Simulation summary

At the r2SCAN meta-GGA level, Nb$_5$Ge$_3$B (Pnma) shows a unit cell volume of 565.2 Å³, a number of formula units Z of 4 and a volume per atom of 15.70 Å³. According to r2SCAN+rVV10, NaLiSbBr$_4$ (I-4m2) has a cell volume V (Z = 2) of 389.6 Å³. According to DFT (PBE), SiGe (Cm) has a conventional cell volume of 527.8 Å³, a number of formula units Z of 12 and a volume per atom of 21.99 Å³. According to DFT (PBEsol), OsCoSn4 (I422) has a volume of the conventional unit cell of 223.0 Å³ and a number of formula units Z of 2. According to HSE06 hybrid DFT, Sc$_4$RhCo$_2$Mg (R-3m) (remark: doubtful: a missing or small moment may come from starting with too little spin, or none) has a unit-cell volume (hexagonal axes) of 403.9 Å³ and a number of atoms in the cell of 24. At the DFT (PBEsol) level, InGaSb$_2$ (Cm) shows a conventional cell volume of 1010 Å³, a number of formula units Z of 8 and a volume per atom of 31.55 Å³. At the DFT (PBEsol) level, Hf$_2$TiMo$_9$ (Immm) shows a volume of the unit cell (24 atoms) of 384.2 Å³. According to r2SCAN meta-GGA, LaV2Ir2 (I4/mmm) has a unit cell volume (Z = 2) of 189.5 Å³ and a volume per atom of 18.95 Å³.